Compound	Space group	Theory	Remark	Result
trigonal Te2Se	P-3m1	r2SCAN+D3(BJ)	-	unit cell volume (3 atoms) 84.58 Å³
AlAg5Zn2	I4/mmm	DFT-r2SCAN	-	unit cell volume (Z = 2) 258.6 Å³
rhombohedral ZnZrF6	R-3	DFT-HSE06	-	unit cell volume (hexagonal axes) 394.0 Å³; number of formula units Z 3
MgHfZr2	R-3m	DFT-r2SCAN	-	unit cell volume (hexagonal axes) 277.3 Å³; number of formula units Z 3; volume per atom 23.11 Å³
tetragonal AgZn2GaSe4	I-42m	DFT-HSE06	-	unit cell volume (Z = 2) 385.9 Å³; volume per atom 24.12 Å³
orthorhombic Rb3AuI2	Immm	PET-MAD-S 1.6 (machine-learned potential)	-	unit cell volume 571.5 Å³; number of formula units Z 2; volume per atom 47.62 Å³
skutterudite IrAs3	-	revPBE	-	unit cell volume (Z = 8) 640.0 Å³; volume per atom 20.00 Å³
monoclinic Bi2MoO5Cl2	C2/m	r2SCAN+D4	-	unit cell volume (40 atoms) 681.6 Å³
Ta3Ru8Sn5	P4/mmm	DFT-r2SCAN	-	unit cell volume 257.3 Å³; number of formula units Z 1
orthorhombic Ta3Mn3Ir3AlTl2	Imm2	DFT-r2SCAN	-	unit cell volume 366.1 Å³; number of atoms in the cell 24; volume per atom 15.25 Å³
hexagonal Sb2Te	P-3m1	r2SCAN+D4	-	unit cell volume (9 atoms) 279.3 Å³; volume per atom 31.03 Å³
trigonal Ta3Co7MoAl	P3m1	DFT-HSE06	doubtful	unit cell volume 165.4 Å³; number of atoms in the cell 12; volume per atom 13.78 Å³
tetragonal Ta2CrMn	P4/mmm	HISS	-	unit cell volume (Z = 1) 57.29 Å³
trigonal HgSiSbH	P3m1	rev-vdW-DF2	-	unit cell volume 109.1 Å³; number of atoms in the cell 4; volume per atom 27.28 Å³
rhombohedral Sr2MnZrO6	R-3	DFT-r2SCAN	-	unit cell volume (hexagonal axes) 370.8 Å³; number of formula units Z 3
orthorhombic PbInGaO4	Imma	DFT-r2SCAN	-	unit cell volume (28 atoms) 385.4 Å³
GaSbO4	C2/m	DFT-r2SCAN	-	unit cell volume 298.8 Å³; number of atoms in the cell 24
Sc3GeN	P4/mbm	DFT-r2SCAN	-	unit cell volume (Z = 2) 165.2 Å³; volume per atom 16.52 Å³
tetragonal NbCoAl2	I-4m2	DFT-r2SCAN	-	unit cell volume (Z = 2) 114.5 Å³
monoclinic Sc2O3	-	DFT-PBE	-	unit cell volume (30 atoms) 338.7 Å³
Cs3Rh6Bi2As4	I4/mmm	DFT-r2SCAN	-	unit cell volume 772.8 Å³; number of atoms in the cell 30
tetragonal LaIr2Zn2B	P4/mmm	DFT-PBEsol	-	unit cell volume 96.53 Å³; number of formula units Z 1; volume per atom 16.09 Å³
hexagonal CsF	P6_3/mmc	DFT (LDA)	-	unit cell volume (Z = 2) 118.5 Å³
Li3GdSi2	P-3m1	DFT-r2SCAN	-	unit cell volume (Z = 1) 107.9 Å³; volume per atom 17.99 Å³
antiperovskite Sc3TlC	-	DFT-r2SCAN	-	unit cell volume 93.30 Å³; number of atoms in the cell 5; volume per atom 18.66 Å³
orthorhombic Sc2HfZr	Pmm2	DFT-r2SCAN	-	unit cell volume 94.96 Å³; number of formula units Z 1
tetragonal IrIn3	P4_2/mnm	r2SCAN+rVV10	-	unit cell volume 354.6 Å³; number of formula units Z 4
rhombohedral SrAg4Sb2	R-3m	rVV10	-	unit cell volume (hexagonal axes, 21 atoms) 510.5 Å³
monoclinic HfZrSe4	P2_1/m	DFT (LDA)	-	unit cell volume 294.7 Å³; number of formula units Z 2
hexagonal LiCu2	P6/mmm	MACE-MPA-0 (machine-learned potential)	-	unit cell volume 39.10 Å³; number of formula units Z 1
tetragonal NbMo3	P4/mmm	MACE-MPA-0 (machine-learned potential)	-	unit cell volume (Z = 1) 65.24 Å³
PrNi	Cmcm	DFT-r2SCAN	-	unit cell volume (8 atoms) 177.3 Å³